Computed values

[r²SCAN] ZrW2VSi4 (space group C2/m): density of states N(E) averaged over approximately E_F ± 0.2 eV = 0.548 states/eV per atom
[r2SCAN+rVV10 with HSE06 band edges] Ge2TeSe (space group Pm), F incorporated on the Te sublattice (FTe) (remark: further charges may be stable): E(+/−) - E_VBM = 0.15 eV, E_CBM - E(+/−) = 0.05 eV
[r2SCAN+rVV10] (O2)RhF6 (space group P-1): compression modulus = 16 GPa
[r2SCAN with spin–orbit coupling] IrSbSe (space group Pca2_1), holes (remark: The undoped crystal's own electrons and holes change the coefficient by 10 μV/K or more up to 10¹⁸ per cm³ at 900 K, and the second set's often at heavier doping and lower temperature too. Those values hang on the gap, and on giving electrons and holes the same relaxation time. r2SCAN usually makes a gap too narrow. HSE06 gives these bands a gap of 1.55 eV): maximum PF/τ at 300 K = 27 ×10¹⁰ W/(m K² s), maximum PF/τ at 600 K = 45 ×10¹⁰ W/(m K² s), maximum PF/τ at 900 K = 54 ×10¹⁰ W/(m K² s)
[r2SCAN with spin–orbit coupling] Mg2(BO3)F (space group Pnma), holes (remark: The holes are so heavy that they may hop rather than move in bands, which the calculation assumes): Seebeck coefficient α for a doping density of 1e+18/cm³ at 300 K = 822 uV/K, Seebeck coefficient α for a doping density of 1e+19/cm³ at 300 K = 624 uV/K, Seebeck coefficient α for a doping density of 1e+20/cm³ at 300 K = 425 uV/K, Seebeck coefficient α for a doping density of 1e+21/cm³ at 300 K = 225 uV/K
[r2SCAN shifted to the HSE06 gap] HfFeRuSi (space group F-43m): refractive index extrapolated to infinite wavelength = 4.36, optical dielectric constant = 19.0, index of refraction n for 589 nm light = 5.69, photon energy at which the direct absorption coefficient reaches 1 μm⁻¹ = 1.59 eV, calculated absorption threshold measured from the band-gap energy = 0.04 eV, photon energy at which the direct absorption coefficient reaches 10 μm⁻¹ = 2.08 eV
[r²SCAN] MnGeO (space group Imm2), absolute temperature 300 K: cubic anharmonicity of the forces at classical thermal amplitudes as a percentage of the harmonic term = 26, percentage contribution of four-phonon processes to the scattering of heat-carrying phonons = 11, 100 × κ_C/(κ_P + κ_C) = 12
[r²SCAN] Zr3Al2 (space group P4_2/mnm): plasma frequency ω_p = 2.7 eV, rms electron speed at E_F = 0.22 ×10⁶ m/s, DOS at E_F summed over both spin channels = 1.19 per eV per atom, total e–ph coupling constant = 0.98, electron–phonon transport coupling constant λ_tr = 0.92, median phonon energy weighted by α_tr²F(ω)/ω = 13 meV
[PBEsol] ScRuZn5 (space group P4/mmm), (001) biaxial strain, ε = -1.2%: density of states N(E) averaged over approximately E_F ± 0.2 eV = 0.591 states/eV per atom, E_strain = 1.073 meV per atom, half-trace of the in-plane stress tensor (compression negative) = -0.855 GPa
[r2SCAN with HSE06 band edges] Zr2Pd on top of AlGaN2(000-1) (remark: this method failed its lab check): n-SBH = 1.38 eV, p-SBH = 2.80 eV
[r2SCAN+U] MnTiO3-II, absolute temperature 300 K: median mean free path Λ of thermal energy carriers = 39 nm, median speed of heat-carrying phonons = 3.9 km/s, median relaxation time of heat-carrying phonons = 7.8 ps
[r²SCAN] Mn2RhSi (space group I-4m2): E_f = -0.5 eV atom⁻¹
[HSE06] Ra2GdBiO6 (space group R-3): calculated E_g^dir = 3.61 eV, calculated band gap including spin-orbit coupling = 3.48 eV
[rVV10] SnSb2Te4 (space group R-3m), -1.5% [1-100] uniaxial strain, lateral dimensions fixed: lowest q = 0 optical phonon frequency ν_opt (minus sign if imaginary) = 33.16 cm-1
[r2SCAN with spin–orbit coupling] Cr2NiPt9 (space group P4/mmm): orbital moment per Cr atom (M ∥ c) = 0.090 Bohr magnetons, orbital moment per Ni atom (M ∥ c) = 0.014 Bohr magnetons, m_orb(Cr) for M ∥ a = 0.094 Bohr magnetons, m_orb(Ni) for M ∥ a = 0.009 Bohr magnetons
[r²SCAN] CuAg2Au (space group P4/nmm): plasma frequency = 7.69 eV, Fermi velocity v_F (rms) = 11.7 ×10⁵ m/s, product of resistivity and mean free path = 10.1 ×10⁻¹⁶ Ω m², lowest plasma frequency ω_p = 7.02 eV, max. plasma freq. = 8.01 eV, ρλ product along the best axis = 9.49 ×10⁻¹⁶ Ω m²